First-principles data

orthorhombic WNi2Co (Ama2, #40) was studied in HSE06 hybrid DFT (remark: doubtful: the cells may be in different spin or electronic states, so their differences needn't come from the stated change), where its cell volume (Z = 4) equals 181.4 Å³ and its volume per atom equals 11.34 Å³.